HfO2 (Pca21), fluorine–silicon complex (FO–SiHf)
functional: PBE0
binding energy Eb (energy released on pairing) for F_O^• + Si_Hf^× → (F_O–Si_Hf)^•: 0.78 eV
binding energy Eb (energy released on pairing) for F_O^• + Si_Hf′′ → (F_O–Si_Hf)′: 0.78 eV